Calculated properties

hcp Mg (space group P63/mmc); PBE; unit cell volume (2 atoms) 45.87 Å³; volume per atom 22.93 Å³
CrTiCl$_5$ (space group Immm, #71); PBEsol; unit cell volume (Z = 2) 335.1 Å³; volume per atom 23.93 Å³